DFT results

compound	symmetry	system	theory	remark	formation energy with the Fermi level at midgap [eV]
Tl2HfSe3	P2_1/m	Va_Se, lattice site 2e (0.13, 0.25, 0.69), growth environment where the defect forms most readily	r2SCAN+rVV10 with HSE06 band edges	further charges may be stable	1.31